Calculated properties

crystal	symmetry	functional	remark	result
NbAl5	P6322	DFT-r2SCAN	-	volume of the conventional unit cell (Z = 2) 192.3 Å³
NbRh	P2$_1$/m	DFT-PBEsol	-	volume of the conventional unit cell 61.93 Å³; number of atoms in the cell 4
AuS	P63/mmc	PBEsol+D3(BJ)	-	volume of the conventional unit cell 70.79 Å³; number of formula units Z 2; volume per atom 17.70 Å³
CaAl$_3$	P6$_3$/mmc	DFT-r2SCAN	-	volume of the conventional unit cell (8 atoms) 168.3 Å³
BaThF$_6$	Fm-3m	PET-MAD-S 1.6 (machine-learned potential)	-	volume of the conventional unit cell 903.4 Å³; number of atoms in the cell 32
CoInPd$_4$	Pm	DFT-PBEsol	-	volume of the conventional unit cell 88.83 Å³; number of atoms in the cell 6
CsGeO$_6$I	P312	DFT-r2SCAN	-	volume of the conventional unit cell (9 atoms) 151.5 Å³
KTaB2O6	Pmn21	DFT-r2SCAN	-	volume of the conventional unit cell 269.6 Å³; number of atoms in the cell 20
Zr$_3$SnC	Pm-3m	r2SCAN+rVV10	-	volume of the conventional unit cell 94.25 Å³; number of formula units Z 1
ZnSe	P4/nmm	revPBE+D3(BJ)	-	volume of the conventional unit cell (Z = 2) 81.51 Å³
MnPt3O8	C2/m	MACE-MPA-0 (machine-learned potential)	-	volume of the conventional unit cell (24 atoms) 267.5 Å³
NbVNi6	P-6m2	MACE-MPA-0 (machine-learned potential)	-	volume of the conventional unit cell 95.27 Å³; number of formula units Z 1
Ca2RhN2	I4/mmm	DFT-PBEsol	-	volume of the conventional unit cell 153.8 Å³; number of atoms in the cell 10
Cd$_{15}$Be$_8$NbO$_{24}$	P1	DFT-r2SCAN	-	volume of the conventional unit cell 587.5 Å³; number of atoms in the cell 48
chalcopyrite ZnSiAs$_2$	I-42d	PET-OMat-S+D3(BJ) (machine-learned potential)	-	volume of the conventional unit cell 342.2 Å³; number of atoms in the cell 16
NaRa$_2$Cd$_2$Bi$_4$	Cmce	r2SCAN+rVV10	-	volume of the conventional unit cell (36 atoms) 1210 Å³
HfNiGe	P-62m	PET-OMat-S (machine-learned potential)	-	volume of the conventional unit cell 138.9 Å³; number of formula units Z 3
Au7CdInGa2	C2	BEEF-vdW	doubtful: it relaxed to a cell whose proportions differ from the given one's by over 8%	volume of the conventional unit cell 460.5 Å³; number of atoms in the cell 22
RbSiTe2	I4/mcm	DFT-r2SCAN	-	volume of the conventional unit cell (16 atoms) 546.5 Å³
Rh$_2$ZnGe	P4/mmm	DFT-PBEsol	-	volume of the conventional unit cell (Z = 1) 53.72 Å³
LiTaO2	P63/mmc	MACE-MPA-0 (machine-learned potential)	-	volume of the conventional unit cell (Z = 2) 78.86 Å³
Sn$_6$SiO$_8$	F-43m	r2SCAN+rVV10	-	volume of the conventional unit cell (Z = 4) 1090 Å³
Sn$_3$V$_4$O$_{16}$	C2/m	DFT-r2SCAN	-	volume of the conventional unit cell (46 atoms) 621.9 Å³
HfOsGe	Ima2	DFT-r2SCAN	-	volume of the conventional unit cell (36 atoms) 584.3 Å³